First-principles data

triclinic CsAs2Se4 (space group #2) was studied in hybrid DFT (HSE06), where its calculated smallest direct gap equals 2.14 eV and its calculated band-gap energy (incl. SOC) equals 1.93 eV.
Within HSEsol, Th3P4-type La3Te4 is found to have an enthalpy of formation of -1.85 eV per atom.